Simulation summary

Zn3Sb4O6F6 in I-43m by r2SCAN shifted to the HSE06 gap -> long-wavelength limit of the optical refractive index n$_{∞}$ 1.86, ε$_{∞}$ 3.45, RI at 589 nm 1.90, V$_{d}$ 31, photon energy at which the direct absorption coefficient reaches 1 μm⁻¹ 4.84 eV, calculated onset energy in excess of the band gap E$_{g}$ 0.28 eV
Rb$_{3}$Ca$_{2}$Cl$_{7}$ in I4/mmm by r2SCAN+rVV10 -> Ca-site V$_{zz}$ -0.41 ×10²¹ V/m², electric field gradient asymmetry η at the calcium nucleus 0.00, Ca quadrupolar coupling magnitude 0.401 MHz, maximum calcium nuclear quadrupole resonance (NQR) frequency 0.086 MHz